{"formula": "ZrTi5C3 (zirconium titanium carbide)", "sg": "C2/m", "xc": "r²SCAN", "principal component of the electric field gradient at the zirconium site [×10²¹ V/m²]": 17.6, "asymmetry parameter η of the Zr EFG tensor": 0.76, "Zr quadrupolar coupling constant CQ (absolute value) [MHz]": 75.0, "highest Zr NQR frequency [MHz]": 20.6}
{"formula": "Cs2Li3AlO4 (cesium lithium aluminum oxide)", "sg": "Ibam", "xc": "r²SCAN", "principal component of the electric field gradient at the cesium site [×10²¹ V/m²]": -5.53, "asymmetry parameter η of the Cs EFG tensor": 0.21, "Cs quadrupolar coupling constant CQ (absolute value) [MHz]": 0.458, "highest Cs NQR frequency [MHz]": 0.098, "principal component of the electric field gradient at the aluminum site [×10²¹ V/m²]": 2.52, "asymmetry parameter η of the Al EFG tensor": 0.02}